| crystal | space group | functional | volume of the conventional unit cell [Å³] | number of atoms in the cell |
|---|---|---|---|---|
| YRuZn2 | I4/mmm | DFT-r2SCAN | 133.9 | 8 |
| cubic WSi | P213, cubic | DFT-PBEsol | 114.0 | 8 |